Calculated properties

| crystal | symmetry | case | method | result |
|---|---|---|---|---|
| C4 Ti2 V1 W1 | #25 | - | SevenNet-l3i5 (machine-learned potential) | wavenumber of the lowest-lying optical phonon at the Brillouin zone centre (negative if imaginary) 127.7 1/cm |
| Ag3 Mg2 Sn2 | #71 | - | r2SCAN | unscreened Drude ħω_p 6.60 eV; smallest eigenvalue of the unscreened plasma frequency tensor 6.38 eV; lowest plasmon energy ħω_pl 11.02 eV; plasmonic quality factor −ε_1/ε_2 at 633 nm 0.56; solar absorptance at zero transmittance 28 %; fraction of daylight transmitted by a 10-nm-thick film 25 % |
| F6 Fr1 Li1 Sn1 | #149 | - | r2SCAN shifted to the HSE06 gap | refractive index extrapolated to infinite wavelength 1.43; high-frequency relative permittivity 2.04; 589 nm refractive index 1.43; optical birefringence (λ → ∞) 0.002; Δn(589 nm) 0.002; Abbe value 82 |
| Cl3 Ge1 H4 N1 | #146 | at 2 GPa | evGW@r2SCAN | computed band-gap energy 2.79 eV |
| Ge2 In1 Sc2 | #127 | - | r2SCAN | optical absorption per unit volume of a small spherical particle in water between 400 and 700 nm 11 μm²/μm³; optical absorption per unit volume of a small spherical particle in water between 700 and 1350 nm 4.4 μm²/μm³ |
| Ba3 O5 Ti1 | #140 | positive charge carriers (holes) | r2SCAN+SOC | S (300 K, doping 1e+18 cm⁻³) 730 uV/K; S (300 K, doping 1e+19 cm⁻³) 532 uV/K; S (300 K, doping 1e+20 cm⁻³) 337 uV/K; S (300 K, doping 1e+21 cm⁻³) 155 uV/K |
| TlFe(SO4)2 | R-3 | - | r2SCAN+U | average partial charge on thallium by Bader partitioning 0.89 e; average partial charge on iron by Bader partitioning 2.08 e; average partial charge on sulfur by Bader partitioning 4.10 e; average partial charge on oxygen by Bader partitioning -1.40 e |
| Rb3K3Hg3TeSe2 | Imm2 | - | PBEsol | highest zone-center phonon frequency of the computed cell 123.0 1/cm; formation energy referenced to the F-43m phases of RbKHgTe and RbKHgSe -1.518 meV per atom |
| In5 Sr3 | #63 | - | r2SCAN | a-axis plasma energy 3.4 eV; ω_p (E ∥ b) 1.8 eV; c-axis plasma frequency 2.2 eV |
| Cu2 Ni1 Sn1 | #225 | - | r2SCAN+D3 | total magnetic moment per atom 0.00 μB/atom |
| Ca1 S16 Ti8 | #164 | - | r2SCAN+rVV10 | average partial charge on calcium by Bader partitioning 1.54 e; average partial charge on titanium by Bader partitioning 1.83 e; average partial charge on sulfur by Bader partitioning -1.01 e |
| Ba5Sn3 | I4/mcm | - | r2SCAN, harmonic | frequency of the lowest-lying optic mode at the Brillouin-zone centre (r²SCAN, imaginary taken as negative) -9 1/cm; highest optical phonon frequency at the Gamma point calculated with r2SCAN without LO/TO splitting 152 1/cm; ω_min at cell-doubling q-points (r2SCAN, negative if imaginary) -24 1/cm; largest imaginary phonon frequency (r2SCAN, given as negative, 0 if none) -24 1/cm; highest r2SCAN phonon frequency 153 1/cm |